Simulation summary

We ran r2SCAN meta-GGA on Fe<sub>3</sub>PdAl<sub>4</sub> in P4/mmm and found that its maximum local magnetic moment is 2.22 μ_B, its magnetisation μ<sub>0M</sub> is 0.00 T, its magnitude of the spin polarization at the Fermi level is 0.00 % and its energy of the lowest non-ferromagnetic order relative to the ferromagnetic state is -74 meV per magnetic atom.

We ran r2SCAN meta-GGA on TlPd2TiO5 in Cmmm (remark: the magnetic order is undecided) and found that its maximum local magnetic moment is 0.11 μ_B, its magnetisation μ<sub>0M</sub> is 0.01 T, its magnitude of the spin polarization at the Fermi level is 10 % and its energy of the lowest non-ferromagnetic order relative to the ferromagnetic state is 0.0 meV per magnetic atom.

We ran r2SCAN meta-GGA on MnCo<sub>5</sub>GeSi in Pmmn and found that its maximum local magnetic moment is 3.24 μ_B, its magnetisation μ<sub>0M</sub> is 1.32 T, its magnitude of the spin polarization at the Fermi level is 36 % and its energy of the lowest non-ferromagnetic order relative to the ferromagnetic state is 53 meV per magnetic atom.

When LaGd<sub>2</sub>Ni<sub>9</sub> in R-3m is calculated with r2SCAN meta-GGA, the maximum local magnetic moment is 7.12 μ_B, the magnetisation μ<sub>0M</sub> is 0.85 T and the magnitude of the spin polarization at the Fermi level is 45 %.

We ran r2SCAN meta-GGA on Ti<sub>2</sub>FeZn<sub>3</sub> in P6<sub>3</sub>/mmc and found that its maximum local magnetic moment is 2.54 μ_B, its magnetisation μ<sub>0M</sub> is 0.05 T and its magnitude of the spin polarization at the Fermi level is 9 %.

We ran r2SCAN+U on KFeSiO<sub>4</sub> in Cc and found that its maximum local magnetic moment is 3.81 μ_B, its magnetisation μ<sub>0M</sub> is 0.00 T and its energy of the lowest non-ferromagnetic order relative to the ferromagnetic state is -8 meV per magnetic atom.

We ran r2SCAN meta-GGA on Cr4S5 in Cmc21 and found that its maximum local magnetic moment is 3.41 μ_B, its magnetisation μ<sub>0M</sub> is 1.08 T, its magnitude of the spin polarization at the Fermi level is 98 % and its energy of the lowest non-ferromagnetic order relative to the ferromagnetic state is 19 meV per magnetic atom.

We ran r2SCAN+U on Cu2NiO3 in Pmmn and found that its maximum local magnetic moment is 1.65 μ_B, its magnetisation μ<sub>0M</sub> is 0.00 T and its energy of the lowest non-ferromagnetic order relative to the ferromagnetic state is -107 meV per magnetic atom.

We ran r2SCAN+U+rVV10 on Cu2FeGa3O7 in R3m and found that its maximum local magnetic moment is 3.59 μ_B, its magnetisation μ<sub>0M</sub> is 0.00 T and its energy of the lowest non-ferromagnetic order relative to the ferromagnetic state is -394 meV per magnetic atom.

We ran r2SCAN meta-GGA on Mo<sub>2</sub>MnB<sub>2</sub> in P4/mbm and found that its maximum local magnetic moment is 2.75 μ_B, its magnetisation μ<sub>0M</sub> is 0.00 T, its magnitude of the spin polarization at the Fermi level is 0.00 % and its energy of the lowest non-ferromagnetic order relative to the ferromagnetic state is -20 meV per magnetic atom.

When MnW<sub>18</sub>S<sub>35</sub> in P3m1 is calculated with r2SCAN+rVV10, the maximum local magnetic moment is 3.97 μ_B, the magnetisation μ<sub>0M</sub> is 0.00 T and the energy of the lowest non-ferromagnetic order relative to the ferromagnetic state is -1 meV per magnetic atom.

When LiCuFe3Se4 in P-43m is calculated with r2SCAN meta-GGA (remark: the magnetic order is undecided), the maximum local magnetic moment is 3.29 μ_B and the magnetisation μ<sub>0M</sub> is 0.24 T.

When Mg<sub>8</sub>Fe<sub>2</sub>O<sub>11</sub> in P-3m1 is calculated with r2SCAN meta-GGA, the maximum local magnetic moment is 3.46 μ_B, the magnetisation μ<sub>0M</sub> is 0.00 T and the energy of the lowest non-ferromagnetic order relative to the ferromagnetic state is -356 meV per magnetic atom.

We ran r2SCAN+U on Fe2In3GaO9 in Cmcm and found that its maximum local magnetic moment is 3.87 μ_B, its magnetisation μ<sub>0M</sub> is 0.00 T and its energy of the lowest non-ferromagnetic order relative to the ferromagnetic state is -141 meV per magnetic atom.

We ran r2SCAN+rVV10 on Cs<sub>2</sub>NiTe<sub>2</sub> in C2 and found that its maximum local magnetic moment is 1.22 μ_B and its magnetisation μ<sub>0M</sub> is 0.00 T.

When MnZn<sub>5</sub>In<sub>11</sub>AlSn<sub>6</sub>Sb<sub>24</sub> in P1 is calculated with r2SCAN+rVV10, the maximum local magnetic moment is 4.27 μ_B, the magnetisation μ<sub>0M</sub> is 0.00 T and the energy of the lowest non-ferromagnetic order relative to the ferromagnetic state is -4 meV per magnetic atom.

When Ni<sub>3</sub>CoMnGeO<sub>8</sub> in R3m is calculated with r2SCAN+U, the maximum local magnetic moment is 2.70 μ_B, the magnetisation μ<sub>0M</sub> is 0.00 T and the energy of the lowest non-ferromagnetic order relative to the ferromagnetic state is -40.1 meV per magnetic atom.

We ran r2SCAN+U on NaCa<sub>2</sub>Ni<sub>2</sub>V<sub>2</sub>O<sub>8</sub>(AsO<sub>4</sub>) in P2<sub>1</sub>/c (remark: the magnetic order is undecided) and found that its maximum local magnetic moment is 1.71 μ_B, its magnetisation μ<sub>0M</sub> is 0.00 T and its energy of the lowest non-ferromagnetic order relative to the ferromagnetic state is 0.0 meV per magnetic atom.

When Ce<sub>3</sub>Ni<sub>2</sub>Sn<sub>7</sub> in Cmmm is calculated with r2SCAN meta-GGA (remark: the magnetic order is undecided), the maximum local magnetic moment is 1.05 μ_B, the magnetisation μ<sub>0M</sub> is 0.03 T and the magnitude of the spin polarization at the Fermi level is 14 %.

We ran r2SCAN+rVV10 on Sn<sub>11</sub>AsS<sub>24</sub> in R-3 (remark: the magnetic order is undecided) and found that its maximum local magnetic moment is 0.13 μ_B and its magnetisation μ<sub>0M</sub> is 0.01 T.

Measurements on LaCrO3 (Pnma) find an ordered moment of 2.5 μB (orthorhombic perovskite, for Cr, neutron diffraction). We ran r2SCAN meta-GGA on LaCrO₃ (lanthanum chromium oxide) in No. 62 and found that its maximum local magnetic moment is 2.33 μ_B, its magnetisation μ<sub>0M</sub> is 0.00 T and its energy of the lowest non-ferromagnetic order relative to the ferromagnetic state is -80 meV per magnetic atom.

When CaFe<sub>4</sub>O<sub>6</sub> in Cmcm is calculated with r2SCAN+rVV10, the maximum local magnetic moment is 3.51 μ_B, the magnetisation μ<sub>0M</sub> is 0.00 T and the energy of the lowest non-ferromagnetic order relative to the ferromagnetic state is -120 meV per magnetic atom.

We ran r2SCAN meta-GGA on K<sub>5</sub>Cr<sub>8</sub>S<sub>16</sub> in R-3m (remark: the magnetic order is undecided) and found that its maximum local magnetic moment is 2.73 μ_B, its magnetisation μ<sub>0M</sub> is 0.38 T, its magnitude of the spin polarization at the Fermi level is 100 % and its energy of the lowest non-ferromagnetic order relative to the ferromagnetic state is 0.0 meV per magnetic atom.

When CaCo<sub>4</sub>(TeO<sub>3</sub>)<sub>4</sub>Cl<sub>2</sub> in C2/c is calculated with r2SCAN+U+rVV10, the maximum local magnetic moment is 2.59 μ_B, the magnetisation μ<sub>0M</sub> is 0.00 T and the energy of the lowest non-ferromagnetic order relative to the ferromagnetic state is -4 meV per magnetic atom.